Calculated properties

We ran r2SCAN+rVV10 on SrSnO₃(010) covered by Mo₂N(001) and found that its shortest nearest-neighbour distance across the interface is 2.15 Å and its dipole-induced potential shift at the interface is 0.0144 eV. When tetragonal BaTiO₃(110) covered by Au(110), lattice match 2 is calculated with r2SCAN+rVV10, the shortest nearest-neighbour distance across the interface is 2.17 Å and the dipole-induced potential shift at the interface is 0.974 eV. We ran r2SCAN+rVV10 on CsN₃(110) covered by ScPt₃(100) and found that its shortest nearest-neighbour distance across the interface is 2.07 Å and its dipole-induced potential shift at the interface is 1.81 eV. When CsAu(110) covered by Au(100), lattice match 2 is calculated with r2SCAN+rVV10, the shortest nearest-neighbour distance across the interface is 2.81 Å and the dipole-induced potential shift at the interface is 2.75 eV. When RbTmO₂(0001) covered by ZrTe₂(0001) is calculated with r2SCAN+rVV10, the shortest nearest-neighbour distance across the interface is 3.70 Å and the dipole-induced potential shift at the interface is 3.49 eV. When Ba₂TiO₄(001) covered by TiN(100) is calculated with r2SCAN+rVV10, the shortest nearest-neighbour distance across the interface is 2.10 Å and the dipole-induced potential shift at the interface is 1.50 eV. When I4/mmm Pt2Si(101) on C2/c SrSiO3(11-1) is calculated with r2SCAN+rVV10, the shortest nearest-neighbour distance across the interface is 1.69 Å and the dipole-induced potential shift at the interface is 0.73 eV. When BaTe₃(100) covered by NbRu(111) is calculated with r2SCAN+rVV10, the shortest nearest-neighbour distance across the interface is 2.85 Å and the dipole-induced potential shift at the interface is -0.96 eV. When Ag₂SeO₄(111) covered by LaTe(100) is calculated with r2SCAN+rVV10, the shortest nearest-neighbour distance across the interface is 2.08 Å and the dipole-induced potential shift at the interface is -1.69 eV. When AlGaN₂(010) [wurtzite (10-10)] covered by Ti₂AlC(0001) is calculated with r2SCAN+rVV10, the shortest nearest-neighbour distance across the interface is 2.03 Å and the dipole-induced potential shift at the interface is 0.757 eV. When CuBr(100) covered by AlGaAs₂(001) [zincblende (100)], lattice match 2 is calculated with r2SCAN+rVV10, the smallest atom-to-atom distance between the two slabs is 2.28 Å. When Ba₃GeO(010) covered by Pd₄S(100) is calculated with r2SCAN+rVV10, the shortest nearest-neighbour distance across the interface is 3.02 Å and the dipole-induced potential shift at the interface is 3.33 eV.